{"compound": "rhombohedral ZrPu3Rb2O12", "space_group": "R-3", "method": "r2SCAN+U", "net spin moment [μ_B/atom]": 0.33}
{"compound": "tetragonal CrLaSrO4", "space_group": "I4mm", "method": "r2SCAN+U", "net spin moment [μ_B/atom]": 0.00}
{"compound": "rhombohedral CuCo3W2", "space_group": "R-3m", "system": "at the lattice parameters of Nb2Co3Cu", "method": "r2SCAN", "net spin moment [μ_B/atom]": 1.09}
{"compound": "cubic GaPt2", "space_group": "Fm-3m", "method": "r2SCAN", "net spin moment [μ_B/atom]": 0.00}
{"compound": "monoclinic RhIrLa6O14", "space_group": "C2/m", "method": "N12", "net spin moment [μ_B/atom]": 0.01}
{"compound": "Ta2SiO7", "space_group": "P2/c", "method": "r2SCAN+rVV10", "net spin moment [μ_B/atom]": 0.00}
{"compound": "hexagonal Al2In2FeO6N", "space_group": "P6_3mc", "method": "r2SCAN+U", "net spin moment [μ_B/atom]": 0.00}
{"compound": "Ti5Si3", "space_group": "P63/mcm", "method": "r2SCAN+D3", "net spin moment [μ_B/atom]": 0.00}